Simulation summary

At the r2SCAN level, Cd2Ag2K2Se3S (P1) (remark: doubtful: the cell and its end members may not have kept one structure) shows an energy of mixing from KAgCdSe2 and KAgCdS2 in the P2/c structure of 1.081 meV/atom.